Computed values

We ran GW (G₀W₀@PBEsol) on half-Heusler NbIrGe and found that its calculated bandgap energy is 0.94 eV.
When tetragonal RuZn [P4/nmm, tetragonal] is calculated with r2SCAN, the formation energy from the elements is -0.07 eV/atom.
We ran r2SCAN on monoclinic Y(SeO3)2 [P2_1/c, monoclinic] and found that its mean Y Bader volume is 12.3 Å^3, its mean Se Bader volume is 14.0 Å^3 and its mean O Bader volume is 15.1 Å^3.
When orthorhombic WCr5 [Cmmm, orthorhombic] is calculated with r2SCAN+rVV10 (remark: doubtful: it includes the strain energy of another functional's geometry), the formation energy from the elements is 0.27 eV/atom.